Computed values

When B_i in non-crystalline O-Zr (33.3 at.% Zr, balance O) is calculated with HSE06 (remark: this method missed its lab check; a learned potential made the glass), the trap level σ over sites (vertical transition +1 → +2, energies from E_v) is 0.42 eV.

We ran HSE06 on N_O in non-crystalline O-Zn-Sn (20 at.% Zn and 20 at.% Sn, balance O) (remark: this method missed its lab check; a learned potential made the glass) and found that its trap level σ over sites (vertical transition -1 → 0, energies from E_v) is 0.21 eV.

When Te_Al in non-crystalline Al-N (50 at.% N, balance Al) is calculated with HSE06 (remark: this method missed its lab check in oxides; a learned potential made the glass; often inside a band), the trap level σ over sites (vertical transition +2 → +3, energies from E_v) is 0.25 eV and the trap level σ over sites (vertical transition +1 → 0, energies from E_v) is 0.33 eV.

We ran HSE06 on Pd_Y in non-crystalline O-Y (40 at.% Y, balance O) (remark: this method missed its lab check; a learned potential made the glass; only 3 of 6 sites gave a value) and found that its trap level σ over sites (vertical transition 0 → +1, energies from E_v) is 0.45 eV.

We ran HSE06 on Pb_Hf in non-crystalline O-Hf (33.3 at.% Hf, balance O) (remark: this method missed its lab check; a learned potential made the glass) and found that its trap level σ over sites (vertical transition +1 → 0, energies from E_v) is 0.33 eV, its trap level σ over sites (vertical transition 0 → -1, energies from E_v) is 0.26 eV, its trap level σ over sites (vertical transition -1 → 0, energies from E_v) is 0.32 eV, its trap level σ over sites (vertical transition -1 → -2, energies from E_v) is 0.14 eV and its trap level σ over sites (vertical transition -2 → -1, energies from E_v) is 0.51 eV.

We ran HSE06 on S_N in non-crystalline Si-N-O (40 at.% N and 20 at.% O, balance Si) (remark: this method missed its lab check in oxides; a learned potential made the glass; only 3 of 6 sites gave a value) and found that its trap level σ over sites (vertical transition -1 → 0, energies from E_v) is 0.50 eV.